Computed values

compound, space group, system, functional, frequency at 50% cumulative lattice thermal conductivity [cm⁻¹], frequency at 90% cumulative lattice thermal conductivity [cm⁻¹]
monoclinic LaC2IO6, "C2/c, #15", for T = 300 K, r²SCAN, 49, 117
monoclinic cerium holmium sulfide (CeHo3S6), "P21/m, #11", for T = 300 K, r²SCAN, 43, 100
orthorhombic NaYGeO4, "Pnma, #62", for T = 300 K, r²SCAN, 61, 148
tetragonal zinc nickel fluoride (ZnNi2F6), "P42/mnm, #136", for T = 600 K, r²SCAN+U, 84, 204
monoclinic Ba2BiCmO6, "P21/c, #14", for T = 300 K, r²SCAN, 63, 268